DFT results

r²SCAN+rVV10 gives RbHoS₂ in R3̄m, no. 166 (remark: 4f levels left out) an energy above the convex hull of 0.0 meV atom⁻¹ and a ρ of 4.92 g/cm³.

r²SCAN gives Ta₃VRu in C2/m, no. 12 a stiffness coefficient c46 of -2.0 GPa.